Computed values

Compound, Space group, Method, Fractional change in magnetic moment per fractional change in volume, Bulk modulus B [GPa]
Cu2La4N, "C2/m, #12", r²SCAN, 1.58, 52.3
Cr5VGe2, "P-4m2, #115", r²SCAN, 12.7, 219
Zn2Ca5, "C2/c, #15", r²SCAN, -1.18, 24.4
Ba12P6N, "R-3, #148", r2SCAN+rVV10, 0.24, 29.8